DFT results

intermetallic Pt₈Ni [#139] was studied in LDA, where its density of electronic states g(E) within roughly 0.2 eV on either side of the Fermi level equals 1.672 states/eV per atom, its spin polarization P close to the Fermi level equals -22.63 % and its highest spin magnetic moment among all atomic sites equals 0.719 μB.